Simulation summary

Fe3Si (Pm-3m)
functional: DFT (r2SCAN)
principal component of the electric field gradient at the iron site: -5.71 ×10²¹ V/m²
asymmetry parameter η of the Fe EFG tensor: 0.00
principal component of the electric field gradient at the silicon site: 0.00 ×10²¹ V/m²

monoclinic K2NaPbF8 (P2/m)
functional: DFT (r2SCAN)
principal component of the electric field gradient at the potassium site: -2.56 ×10²¹ V/m²
asymmetry parameter η of the K EFG tensor: 0.35
magnitude of e²qQ/h at the K site: 3.73 MHz
K NQR frequency ν_NQR (highest line): 1.90 MHz
principal component of the electric field gradient at the sodium site: -1.26 ×10²¹ V/m²
asymmetry parameter η of the Na EFG tensor: 0.76